Computed values

Crystal, Symmetry, Theory, ρ × λ (worst axis) [×10⁻¹⁶ Ω m²]
CaRh6Sn3Si, P-6m2, r²SCAN, 25.4
PdRuNb, C2/m, r²SCAN, 21.1